DFT results

At the LDA level, InGa3Al2N6 (indium gallium aluminum nitride) (space group Pmm2) shows a volume of 11.4 Å³/atom.
According to r2SCAN, Cr2TiZr2N5 (chromium titanium zirconium nitride) (space group R3m) has a lattice constant a of 3.109 Å, a lattice constant c of 36.87 Å, a density of 6.525 g/cm³ and a mean distance to the nearest neighbour of 2.145 Å.
At the r2SCAN with spin–orbit coupling level, FrRb3I4 (francium rubidium iodide) (space group Cmmm) shows a r2SCAN gap with the coupling of 4.05 eV.
At the r2SCAN with HSE06 band edges level, interstitial In in CuAu-ordered CuInS2 (space group P-4m2) (remark: further charges may be stable) shows a transition level above valence band (+1/0) of 1.11 eV and a transition level below conduction band (+1/0) of 0.01 eV.